Calculations on hexagonal strontium copper antimonide SrCuSb (P63/mmc) with r²SCAN yield a volume of the unit cell of 156.6 Å³ and a number of atoms in the cell of 6.
Calculations on 2H-SiGe with r²SCAN yield a unit-cell volume of 85.56 Å³ and a number of formula units Z of 2.
With CHGNet 0.3.0 (machine-learned potential), we obtain for hexagonal sodium niobium sulfide NaNbS2 (P63/mmc) a cell volume V of 144.5 Å³ and a number of atoms in the cell of 8.
Calculations on SrAl2ZrO6 (R32) with LAK yield a conventional cell volume (hexagonal axes, 30 atoms) of 312.3 Å³ and a volume per atom of 10.41 Å³.
Calculations on TiRuPtAl (P4mm) with PBEsol yield a unit-cell volume of 56.99 Å³, a number of atoms in the cell of 4 and a volume per atom of 14.25 Å³.
With SevenNet-l3i5 (machine-learned potential), we obtain for CdIn2GeO6 (R3) a unit cell volume (hexagonal axes, Z = 3) of 375.7 Å³ and a volume per atom of 12.52 Å³.
Calculations on rhombohedral MgPb3S3Se (R3m) with r2SCAN+rVV10+SOC yield a unit cell volume (hexagonal axes) of 589.5 Å³, a number of atoms in the cell of 24 and a volume per atom of 24.56 Å³.
Calculations on Ba3Zn2In2Sn4 (P-3m1) with r²SCAN yield a unit cell volume (11 atoms) of 357.7 Å³.
Calculations on tetragonal ordered PbZr0.5Ti0.5O3 (I4mm) with PBE yield a unit-cell volume (20 atoms) of 280.6 Å³.
Calculations on cubic intermetallic CsAu (Pm-3m) with LDA+SOC yield a volume of the conventional unit cell of 66.27 Å³, a number of formula units Z of 1 and a volume per atom of 33.14 Å³.
Calculations on orthorhombic calcium nickel oxide Ca3Ni2O5 (Immm) with PBEsol (remark: doubtful) yield a cell volume V of 231.4 Å³ and a number of formula units Z of 2.
With r²SCAN, we obtain for cubic intermetallic Ni2ZrAl (Fm-3m) a volume of the conventional unit cell of 225.1 Å³ and a number of atoms in the cell of 16.
With PBEsol, we obtain for tetragonal In2S2Se (I41md) a cell volume V (Z = 4) of 609.5 Å³.
With r²SCAN, we obtain for half-Heusler TiIrAs a unit cell volume (12 atoms) of 205.4 Å³.
Calculations on orthorhombic intermetallic Ta2Mo3 (Fmmm) with HSE06 yield a conventional cell volume (Z = 4) of 327.0 Å³.
With r2SCAN+D4, we obtain for tetragonal TiSiTe (P4/ncc) a unit-cell volume of 1288 Å³, a number of atoms in the cell of 60 and a volume per atom of 21.47 Å³.